DFT results

According to r²SCAN, PbSnSSe (space group R3m) (+1.6% biaxial strain in the (0001) plane) has a strain perpendicular to the (0001) plane of -1.611 %.
According to r²SCAN, Hf3Rh2PdAl3 (space group P-62m, no. 189) ((0001) in-plane biaxial strain of -2%) has a strain perpendicular to the (0001) plane of 2.976 %.
According to HSE, Sc6WO12 (space group R-3, no. 148) ((0001) in-plane biaxial strain of -2.4%) has a strain perpendicular to the (0001) plane of 1.888 %.
According to r²SCAN+rVV10, HgGeS (space group P3m1, no. 156) ((0001) in-plane biaxial strain of -1.2%) has a strain perpendicular to the (0001) plane of 1.130 %.